DFT results

BrCa4HN2 (space group R-3m) / r2SCAN+SOC / unit cell volume (hexagonal axes, Z = 3): 435.4 Å³ / volume per atom: 18.14 Å³
Al2TaNbO8 (space group Immm) / MACE-MPA-0+D3(BJ) (machine-learned potential) / cell volume: 251.5 Å³ / number of formula units Z: 2
Ag2KPS4 (space group I-42m) / PET-MAD-S 1.6 (machine-learned potential) / unit-cell volume (Z = 2): 362.4 Å³
SrBi2O4 (space group C2/m) / r2SCAN / volume of the conventional unit cell (Z = 2): 264.4 Å³
Nb11ReB12 (space group Pm) / r2SCAN / cell volume (Z = 1): 270.7 Å³
NbMoAs2 (space group Pc) / HISS / unit cell volume: 130.3 Å³ / number of atoms in the cell: 8
AuPd3Y2 (space group P4mm) / HISS / cell volume: 118.0 Å³ / number of formula units Z: 1 / volume per atom: 19.67 Å³
AsSb3Se6 (space group P21/m) / rVV10 / unit-cell volume (20 atoms): 577.8 Å³ / volume per atom: 28.89 Å³